Computed values

bismuth vanadate (BiVO4) (space group Pbcn), (010) surface plane, terminated by 2 O, with Bi beneath
functional: r2SCAN
specific surface energy: 0.34 J m⁻²

AgCdInS3 (space group Cm)
functional: HSE06+SOC
electrical conductivity per relaxation time σ/τ of the undoped material in its most conductive direction at 900 K: 0.0044 ×10¹⁸ per Ω m s
undoped electrical conductivity normalised by relaxation time τ (second principal axis, 900 K): 0.0029 ×10¹⁸ per Ω m s
undoped electrical conductivity over relaxation time along the third principal axis at 900 K: 0.0026 ×10¹⁸ per Ω m s

ZnSnCl6 (space group R-3)
functional: HSE06+BSE
EB of the lowest-lying direct exciton: 0.525 eV
energy of the lowest optically active exciton: 2.628 eV
BSE refractive index at 589 nm: 2.240

Zn2GaPN4 (space group I-4), gallium interstitial (Ga_i), equilibrated with the crystal's decomposition phases
functional: r2SCAN with HSE06 band edges
ΔEf(q = +2) with the Fermi energy at the VBM: 2.60 eV
ΔEf(q = +1) with the Fermi energy at the VBM: 4.57 eV
ΔEf(q = 0) with the Fermi energy at the VBM: 7.93 eV
ΔEf(q = -1) with the Fermi energy at the VBM: 11.83 eV